DFT results

1. rhombohedral Sr3ZnPtO6 (R-3c), V_Zn× defect, Zn-rich: DFT-r2SCAN formation energy before geometry optimization 5.23 eV, ΔM_tot 1.8 Bohr magnetons
2. monoclinic Pd6Si5 (P2_1/m), V_Pd× defect, site 2e at 0.02 0.25 0.07, Pd-rich: DFT-r2SCAN formation energy before geometry optimization 2.49 eV, ΔM_tot 0.0 Bohr magnetons